Computed values

Calculations on YNi2Zn5 intermetallic [Immm, orthorhombic] with r2SCAN yield an ε″ (interband, 0.5 eV) of 91, an ε″ (interband, 0.75 eV) of 69, an ε″ (interband, 1 eV) of 50, an ε″ (interband, 1.25 eV) of 33, an ε″ (interband, 1.5 eV) of 20 and an ε″ (interband, 2 eV) of 12.

Calculations on thulium tungsten carbide (TmWC2) [Pnma, orthorhombic] with r2SCAN yield a Drude plasma frequency of 3.36 eV, an RMS Fermi velocity of 4.47 ×10⁵ m/s, a resistivity–mean free path product (ρλ) of 20.9 ×10⁻¹⁶ Ω m², a minimum plasma frequency of 2.56 eV, a ħω_p (max) of 3.95 eV and a ρ_0λ along the best axis of 16.4 ×10⁻¹⁶ Ω m².